tetragonal Cu4TiTe4 in I-42m, tetragonal by r2SCANh -> cell volume 429.3 Å³, number of atoms in the cell 18
rhombohedral CdIn15O24 in R-3, rhombohedral by DFT-r2SCAN -> volume of the conventional unit cell (hexagonal axes, 120 atoms) 1580 Å³
orthorhombic Sr3Ca3V4O14 in Cmmm, orthorhombic by DFT-PBEsol -> conventional cell volume (48 atoms) 558.6 Å³, volume per atom 11.64 Å³
orthorhombic ZrTi3O8 in C222, orthorhombic by DFT-PBE -> conventional cell volume 298.1 Å³, number of formula units Z 2, volume per atom 12.42 Å³
rhombohedral Sr2AuAl in R3m, rhombohedral by OFR2 -> conventional cell volume (hexagonal axes, 12 atoms) 417.8 Å³
tetragonal Mn2FeGeN in P4/mmm, tetragonal by DFT-r2SCAN -> unit cell volume (Z = 1) 61.10 Å³
Ru2TiIn in P4/mmm by DFT-r2SCAN -> conventional cell volume (Z = 1) 61.68 Å³
Tl2VI2Br4 in Immm by r2SCAN+U+rVV10 -> unit cell volume 577.4 Å³, number of atoms in the cell 18